Computed values

Crystal, Symmetry, System, Theory, Longitudinal elastic constant supplied to AMSET [GPa]
ZnCdSeS, R3m, -, strained cells' stresses (r2SCAN+rVV10), 93
RbZnSO₄Cl, P2₁/c, -, strained cells' stresses (r2SCAN), 35
ZrAt₂, P6₃/mmc, "temperature: 600, bands: hse06, carriers: electrons, doping: 19", strained cells' stresses (r2SCAN+D4), 47
ZnAg₂O₂, P2₁/c, -, strained cells' stresses (r2SCAN), 105
Pb₄Te₂SeS, R-3m, "temperature: 300, bands: hse06, carriers: electrons, doping: 19", strained cells' stresses (r2SCAN+rVV10), 88
LiBC₄N₄, P-43m, -, strained cells' stresses (r2SCAN), 37
BeCdS₂, I-42d, -, strained cells' stresses (r2SCAN), 123